{"formula": "PNbO4", "sg": "I41/a", "xc": "DFT-r2SCAN", "unit cell volume (24 atoms) [Å³]": 232.2}
{"formula": "TaSbO5", "sg": "I4mm", "xc": "PW91", "cell volume [Å³]": 268.8, "number of atoms in the cell": 14}
{"formula": "Nb10FeCo", "sg": "I4/mmm", "xc": "PET-OMat-S (machine-learned potential)", "volume of the conventional unit cell [Å³]": 409.8, "number of atoms in the cell": 24}
{"formula": "POBr", "sg": "P4/nmm", "xc": "rev-vdW-DF2", "cell volume V (Z = 2) [Å³]": 97.46, "volume per atom [Å³]": 16.24}
{"formula": "Au2CrO2", "sg": "P-3m1", "xc": "CHGNet 0.3.0 (machine-learned potential)", "unit cell volume (Z = 1) [Å³]": 69.03}
{"formula": "RbAlSi", "sg": "P-6m2", "xc": "GAM", "unit cell volume [Å³]": 90.99, "number of formula units Z": 1, "volume per atom [Å³]": 30.33}
{"formula": "ZrNS", "sg": "P-3m1", "xc": "DFT-r2SCAN", "conventional cell volume [Å³]": 95.40, "number of atoms in the cell": 6}
{"formula": "Ni3ZnB2", "sg": "C2/m", "xc": "DFT-r2SCAN", "unit cell volume [Å³]": 220.3, "number of formula units Z": 4}
{"formula": "MgZnO2", "sg": "P-4m2", "xc": "DFT-PBEsol", "unit-cell volume [Å³]": 47.39, "number of formula units Z": 1}
{"formula": "SbAlF6", "sg": "R-3", "xc": "vdW-DF2", "cell volume V (hexagonal axes) [Å³]": 335.3, "number of formula units Z": 3, "volume per atom [Å³]": 13.97}
{"formula": "Ag2NiCu", "sg": "P4/mmm", "xc": "rMS-RPBEl", "conventional cell volume (4 atoms) [Å³]": 56.25}
{"formula": "LaNi3Mn4O12", "sg": "P1", "xc": "DFT-r2SCAN", "cell volume V (Z = 1) [Å³]": 214.4}
{"formula": "KRb5Au2Br4", "sg": "C2/m", "xc": "DFT-r2SCAN", "unit cell volume [Å³]": 981.6, "number of formula units Z": 2, "volume per atom [Å³]": 40.90}
{"formula": "MgZn2As2", "sg": "P-3m1", "xc": "r2SCAN+rVV10", "volume of the unit cell (5 atoms) [Å³]": 93.95}
{"formula": "Cd2Hg2ZnTe5", "sg": "Cm", "xc": "r2SCAN+SOC", "unit cell volume (20 atoms) [Å³]": 674.9, "volume per atom [Å³]": 33.75}
{"formula": "Ir2ZnAl", "sg": "P4/mmm", "xc": "DFT-r2SCAN", "unit-cell volume [Å³]": 107.5, "number of atoms in the cell": 8}
{"formula": "HfAu2In", "sg": "P4/mmm", "xc": "DFT-PBEsol", "volume of the unit cell [Å³]": 76.46, "number of atoms in the cell": 4, "volume per atom [Å³]": 19.12}
{"formula": "ZrScP4", "sg": "P6/mmm", "xc": "PET-OMAD-S (machine-learned potential)", "unit-cell volume [Å³]": 95.94, "number of atoms in the cell": 6}
{"formula": "CoAg3Al4", "sg": "C222", "xc": "MACE-MPA-0 (machine-learned potential)", "unit cell volume [Å³]": 246.7, "number of atoms in the cell": 16, "volume per atom [Å³]": 15.42}
{"formula": "La3Ni8Ag", "sg": "R3m", "xc": "DFT-r2SCAN", "volume of the unit cell (hexagonal axes) [Å³]": 555.5, "number of formula units Z": 3}
{"formula": "FePd4Pt4", "sg": "C2/m", "xc": "PET-OMat-S (machine-learned potential)", "cell volume V [Å³]": 271.6, "number of formula units Z": 2}
{"formula": "Ga5AlN6", "sg": "Cm", "xc": "PBE+D3", "conventional cell volume (Z = 2) [Å³]": 276.0}
{"formula": "Sc18Hf4Zn41", "sg": "P1", "xc": "DFT-r2SCAN", "unit cell volume (63 atoms) [Å³]": 1081}
{"formula": "In4PAs3", "sg": "Amm2", "xc": "DFT-r2SCAN", "unit cell volume [Å³]": 444.5, "number of formula units Z": 2, "volume per atom [Å³]": 27.78}
{"formula": "MgSc2SnN4", "sg": "Pmm2", "xc": "TM", "unit cell volume (Z = 1) [Å³]": 106.8}
{"formula": "Rb2ZnPo2", "sg": "Ibam", "xc": "DFT-r2SCAN", "cell volume [Å³]": 838.9, "number of atoms in the cell": 20}
{"formula": "Sr2LaNbO6", "sg": "Pmm2", "xc": "MACE-MPA-0 (machine-learned potential)", "unit cell volume (Z = 1) [Å³]": 180.2}
{"formula": "ScGaO3", "sg": "R32", "xc": "DFT-r2SCAN", "cell volume V (hexagonal axes, Z = 6) [Å³]": 322.7}
{"formula": "NaAlAsH", "sg": "P63mc", "xc": "WC", "volume of the unit cell (8 atoms) [Å³]": 149.8}
{"formula": "AuPF6", "sg": "C2/c", "xc": "DFT-PBEsol", "remark": "doubtful", "unit cell volume [Å³]": 510.3, "number of atoms in the cell": 32}
{"formula": "TaWSi4", "sg": "P4/mmm", "xc": "SOGGA", "volume of the conventional unit cell (Z = 1) [Å³]": 82.48, "volume per atom [Å³]": 13.75}
{"formula": "Ti3SnO8", "sg": "P-4m2", "xc": "DFT-r2SCAN", "volume of the unit cell (Z = 1) [Å³]": 144.0}